Within r²SCAN, In2HfO5 (No. 14) is found to have a density of 8.17 g/cm³, an energy above competing phases of 73 meV/atom and a cohesive energy of 5.68 eV/atom.
Within r²SCAN, Cu3Cr3Te8 (No. 166) is found to have a density of 6.53 g/cm³, an energy above competing phases of 35 meV/atom, a cohesive energy of 3.16 eV/atom and a states at Fermi level of 0.42 per eV per atom.
Within r²SCAN, Mo3Al4B2 (No. 164) is found to have a density of 5.63 g/cm³, an energy above competing phases of 224 meV/atom, a cohesive energy of 5.07 eV/atom and a states at Fermi level of 0.42 per eV per atom.
amorphous In59Sn31Zn10 oxide was studied in r2SCAN+rVV10 (remark: a learned potential made the glass), where its density equals 6.655 g/cm³, its Young's modulus equals 109 GPa, its mean coordination of the cations equals 5.59, its mean bond length equals 2.116 Å and its formation energy equals -1.75 eV/atom.
PdF4 (No. 43) was studied in r²SCAN, where its density equals 4.84 g/cm³, its energy above competing phases equals -102 meV/atom and its cohesive energy equals 2.86 eV/atom.
amorphous Hf–Zr–Al–O (13.6 at.% Hf, 11.5 at.% Zr, 9.8 at.% Al and 65 at.% O) was studied in r2SCAN+rVV10 (remark: a learned potential made the glass), where its density equals 6.693 g/cm³, its Young's modulus equals 140.164 GPa, its mean coordination of the cations equals 5.916, its mean bond length equals 2.051 Å and its formation energy equals -3.570 eV/atom.
Within r²SCAN, Pb3HgTe4 (No. 123) is found to have a density of 8.290 g/cm³, a mean distance to the nearest neighbour of 3.187 Å, a lattice constant a of 4.548 Å, a lattice constant c of 12.90 Å and a mean distance from the Hg site to its 6 nearest neighbours of 3.201 Å.
Co3Pd (P63/mmc) was studied in r²SCAN, where its density equals 9.89 g/cm³, its energy above competing phases equals 24 meV/atom, its cohesive energy equals 4.56 eV/atom and its states at Fermi level equals 0.44 per eV per atom.